DFT results

Compound  Space group  Method  Result
rhombohedral CaZn3V2O8  R-3m  DFT-r2SCAN  unit cell volume (hexagonal axes) 468.2 Å³; number of atoms in the cell 42
triclinic LaB2O4Cl  P-1  DFT-r2SCAN  unit cell volume (Z = 2) 217.1 Å³
monoclinic ZrGeSi2O8  C2/m  rigid-ion Morse (force field)  volume of the conventional unit cell (24 atoms) 231.4 Å³; volume per atom 9.640 Å³
monoclinic Bi2CdS4  C2/m  r2SCAN+D3  volume of the conventional unit cell 681.5 Å³; number of atoms in the cell 28
trigonal TaHf7N4  P3m1  HSE12s  unit cell volume (Z = 1) 182.3 Å³
orthorhombic NbPd  Pmma  DFT-PBEsol  volume of the conventional unit cell (Z = 2) 63.19 Å³
In3GaSe4  P3m1  PET-OMAD-S+D3(BJ) (machine-learned potential)  cell volume (8 atoms) 210.3 Å³; volume per atom 26.29 Å³
orthorhombic HfTiNb8  Cmmm  DFT (LDA)  cell volume 345.4 Å³; number of formula units Z 2; volume per atom 17.27 Å³
MgTa3B8  P6/mmm  PET-OMat-S (machine-learned potential)  cell volume V (12 atoms) 111.9 Å³
hexagonal Li2InPb  P63/mmc  DFT-r2SCAN  conventional cell volume (8 atoms) 198.1 Å³
rhombohedral Zr3Ge3N8  R-3m  PET-MAD-S 1.6 (machine-learned potential)  cell volume V (hexagonal axes) 495.5 Å³; number of formula units Z 3
monoclinic WSSe  Cm  r2SCAN+rVV10  cell volume V 233.4 Å³; number of atoms in the cell 12
orthorhombic Zr3PtC  Pnma  DFT-r2SCAN  unit cell volume 358.8 Å³; number of atoms in the cell 20; volume per atom 17.94 Å³
monoclinic Ti3Se4STe  Cm  rev-vdW-DF2  cell volume V 397.2 Å³; number of atoms in the cell 18
Ba2ZrTiO6  Amm2  SevenNet-l3i5 (machine-learned potential)  unit cell volume 285.1 Å³; number of formula units Z 2
monoclinic MgAg2SiSSe3  Cm  DFT-HSE06  conventional cell volume (Z = 2) 390.9 Å³
monoclinic MoReO2Br4  Cm  optB86b-vdW  cell volume 340.0 Å³; number of atoms in the cell 16
CSi5  C2/m  PET-OMat-S (machine-learned potential)  unit cell volume (24 atoms) 400.6 Å³
monoclinic MnFe4NSe4  P2/c  DFT-r2SCAN  volume of the unit cell 442.6 Å³; number of formula units Z 2
trigonal GaBN2  P3m1  DFT-r2SCAN  conventional cell volume 34.54 Å³; number of formula units Z 1; volume per atom 8.635 Å³
rhombohedral ZnInAsTe  R3m  r2SCAN+rVV10  volume of the unit cell (hexagonal axes, 12 atoms) 338.2 Å³
orthorhombic Rb7Na4SrCe4F24  Cmm2  r2SCAN+U  unit cell volume (80 atoms) 1462 Å³
rhombohedral CuUF6  R-3  r2SCAN+rVV10  unit cell volume (hexagonal axes, 24 atoms) 347.0 Å³
tetragonal ZrNbCN  P4/mmm  DFT-r2SCAN  unit cell volume 46.76 Å³; number of formula units Z 1